First-principles data

- CaPdGa<sub>2</sub> in Cmcm, orthorhombic: r2SCAN volume-specific absorption cross-section σ<sub>abs</sub>/V of a small sphere in H₂O (400–700 nm) 20 μm²/μm³, volume-specific absorption cross-section σ<sub>abs</sub>/V of a small sphere in H₂O (700–1350 nm) 6.0 μm²/μm³
- Y<sub>4</sub>O in Pm-3m, cubic: r2SCAN volume-specific absorption cross-section σ<sub>abs</sub>/V of a small sphere in H₂O (400–700 nm) 24 μm²/μm³, volume-specific absorption cross-section σ<sub>abs</sub>/V of a small sphere in H₂O (700–1350 nm) 6.9 μm²/μm³
- BaMgPdAu in R3m, rhombohedral: r2SCAN volume-specific absorption cross-section σ<sub>abs</sub>/V of a small sphere in H₂O (400–700 nm) 27 μm²/μm³, volume-specific absorption cross-section σ<sub>abs</sub>/V of a small sphere in H₂O (700–1350 nm) 6.8 μm²/μm³
- MgTiRhZn in F-43m, cubic: r2SCAN volume-specific absorption cross-section σ<sub>abs</sub>/V of a small sphere in H₂O (400–700 nm) 16 μm²/μm³, volume-specific absorption cross-section σ<sub>abs</sub>/V of a small sphere in H₂O (700–1350 nm) 4.4 μm²/μm³
- Sc<sub>2</sub>BiTe in R3m, rhombohedral: r²SCAN+rVV10 volume-specific absorption cross-section σ<sub>abs</sub>/V of a small sphere in H₂O (400–700 nm) 12 μm²/μm³, volume-specific absorption cross-section σ<sub>abs</sub>/V of a small sphere in H₂O (700–1350 nm) 5.7 μm²/μm³
- La<sub>4</sub>IrSe<sub>2</sub>S in P2/m, monoclinic: r²SCAN+rVV10 volume-specific absorption cross-section σ<sub>abs</sub>/V of a small sphere in H₂O (400–700 nm) 10 μm²/μm³, volume-specific absorption cross-section σ<sub>abs</sub>/V of a small sphere in H₂O (700–1350 nm) 13 μm²/μm³
- RhCuZn<sub>4</sub> in Cmcm, orthorhombic: r2SCAN volume-specific absorption cross-section σ<sub>abs</sub>/V of a small sphere in H₂O (400–700 nm) 19 μm²/μm³, volume-specific absorption cross-section σ<sub>abs</sub>/V of a small sphere in H₂O (700–1350 nm) 4.3 μm²/μm³
- Sr<sub>2</sub>Ir<sub>3</sub>AgSb<sub>4</sub> in P-4m2, tetragonal: r2SCAN volume-specific absorption cross-section σ<sub>abs</sub>/V of a small sphere in H₂O (400–700 nm) 27 μm²/μm³, volume-specific absorption cross-section σ<sub>abs</sub>/V of a small sphere in H₂O (700–1350 nm) 7.7 μm²/μm³